Simulation summary

Q: What does HSE06 give for Ni4SnSb (P4mm)?
A: The average DOS within approximately ±0.2 eV of the Fermi level is 0.467 states/eV per atom.

Q: What does AM05 give for Ga3InNAs3 (Pm) (+2% biaxial strain in the (010) plane)?
A: The average DOS within approximately ±0.2 eV of the Fermi level is 0.070 states/eV per atom.

Q: What does sX-LDA give for YHfPt4Ga2 (P-6m2)?
A: The average DOS within approximately ±0.2 eV of the Fermi level is 0.450 states/eV per atom.

Task: estimate the PBEsol result for a slab model of the (001) surface of AgPd6Fe2 (about 8 Å thick (on the ordered crystal's own axes), with Co for the outermost Fe).
Answer: average DOS within approximately ±0.2 eV of the Fermi level 1.408 states/eV per atom, spin polarisation near the Fermi level -74.90 % and max. atomic spin moment ms 2.247 μB

Q: What does PBEsol give for the (110) surface of Sc5Ag4Al (P4/mmm) (7.2 Å film)?
A: The average DOS within approximately ±0.2 eV of the Fermi level is 1.140 states/eV per atom.

Q: What does r2SCAN give for IrSrGe2 (R-3m) (+2.25% biaxial strain in the (0001) plane, other dimensions held)?
A: The average DOS within approximately ±0.2 eV of the Fermi level is 0.652 states/eV per atom, the mean Fermi velocity ⟨vF⟩ is 3.993 10⁵ m/s, the energy relative to the unstrained structure is 17.18 meV/atom and the direction-averaged in-plane stress σip (positive for tension) is 5.684 GPa.

Task: estimate the SCAN result for LuBi (Pm-3m).
Answer: average DOS within approximately ±0.2 eV of the Fermi level 0.783 states/eV per atom

Q: What does PBEsol give for Ti4O5 (I4/m) (+3% uniaxial strain along [001], other dimensions held)?
A: The average DOS within approximately ±0.2 eV of the Fermi level is 0.406 states/eV per atom, the energy relative to the unstrained structure is 12.82 meV/atom and the uniaxial stress σ (positive in tension) is 13.22 GPa.